Calculated properties

In1 Ni1 Pt1 Ru1 in F-43m / DFT-r2SCAN (remark: doubtful) / unit-cell volume (Z = 4): 241.3 Å³